Crystal  Theory  Remark  Thermopower at 300 K [μV/K]
amorphous W₀.₈Si₀.₂  r2SCAN  a learned potential made the glass; not converged  -0.9